DFT results

According to r2SCAN+rVV10, K₆CdTe₄ (space group P6₃mc, #186) has a unit-cell volume of 865.3 Å³, a number of formula units Z of 2 and a volume per atom of 39.33 Å³. According to PET-OMat-S (machine-learned potential), NbW3C4 (space group Fmm2) has a unit-cell volume (32 atoms) of 346.7 Å³ and a volume per atom of 10.83 Å³. According to LDA, CsGaP₂ (space group P4̄2₁m, #113) has a unit-cell volume of 213.9 Å³, a number of atoms in the cell of 8 and a volume per atom of 26.74 Å³. According to MS1, Mg₂Cu (space group P6₃/mmc, #194) has a unit-cell volume of 104.5 Å³ and a number of atoms in the cell of 6. At the GGA-PBEsol level, Cs2PtCl5F (space group I4mm) shows a unit-cell volume (18 atoms) of 514.1 Å³. At the r2SCAN+rVV10 level, Ge₂TeSeS₅ (space group Cm, #8) shows a unit-cell volume of 396.5 Å³ and a number of formula units Z of 2. According to GGA-PBEsol, Al₃B₂NP₄ (space group R3m, #160) has a unit-cell volume (hexagonal axes) of 436.8 Å³, a number of formula units Z of 3 and a volume per atom of 14.56 Å³. At the GGA-PBEsol level, LiIn₅ (space group P4/mmm, #123) shows a unit-cell volume (Z = 1) of 141.3 Å³. According to PET-OMAD-S (machine-learned potential), InGa₂AlN₂P₂ (space group Pm, #6) has a unit-cell volume of 130.3 Å³ and a number of atoms in the cell of 8. At the r2SCAN+rVV10 level, RbPb₂Ta₃O₁₀ (space group P4/mmm, #123) shows a unit-cell volume of 235.2 Å³ and a number of formula units Z of 1. According to r2SCAN+rVV10, Li₃CuCl₄ (space group I4/mmm, #139) has a unit-cell volume of 260.8 Å³ and a number of atoms in the cell of 16. At the r2SCAN+rVV10 level, Hf8Si7Se9 (space group P-4m2) shows a unit-cell volume (Z = 1) of 436.3 Å³. According to r2SCAN+rVV10, C₁₀H₁₂N₂O₁₀S₂Zn (space group P2₁/c, #14) has a unit-cell volume (Z = 2) of 717.8 Å³ and a volume per atom of 9.700 Å³. At the PET-OMAD-S (machine-learned potential) level, SnSi₄C₅ (space group Imm2, #44) shows a unit-cell volume of 226.0 Å³, a number of formula units Z of 2 and a volume per atom of 11.30 Å³. At the r²SCAN level, SrGe2 (space group Pnma) shows a unit-cell volume (Z = 8) of 648.7 Å³ and a volume per atom of 27.03 Å³. At the r²SCAN level, VS (space group F-43m) shows a unit-cell volume of 155.9 Å³ and a number of formula units Z of 4.